DFT results

U3Fe4Ge4 [Immm], (001) surface, ending in UGe2 over U by r2SCAN => vacuum work function 4.2 eV
(110) W2Tc2H3 surface [#55] by r2SCAN => vacuum work function 4.5 eV
(100) YPt2In surface [#11], 10.5 Å thick by PBEsol => vacuum work function 3.7 eV
(121) Mg4In5Al surface [#83] by r2SCAN => vacuum work function 3.8 eV
(100) YMnC surface [#134] by r2SCAN => vacuum work function 3.6 eV
thulium phosphide (TmP) [#225], (100)-oriented surface by r2SCAN => vacuum work function 4.2 eV
Bi2Ru2O7 [Fd-3m], (111) surface, ending in 3 O over BiRu3 by r2SCAN => vacuum work function 3.6 eV
(103) Ba2Sc2Bi2S surface [#139], outermost layer ScS, subsurface Bi by r²SCAN+rVV10 => vacuum work function 3.2 eV
(10-10) Ti3CrC4 surface [#194] by r2SCAN => vacuum work function 4.1 eV
(110) MgNbCo2 surface [#123], 6.4 Å thick by r2SCAN (remark: doubtful) => vacuum work function 4.3 eV
CaAuCuGe2 [I-4m2], (100) surface, 4.2 Å film by r²SCAN+SOC => vacuum work function 3.7 eV
(100) PrIrTe surface [#216] by r²SCAN+rVV10 => vacuum work function 3.7 eV